| Compound | Symmetry | Functional | Unit cell volume (4 atoms) [Å³] |
|---|---|---|---|
| Fe2PtPd | Pmmm | EAM (force field) | 52.02 |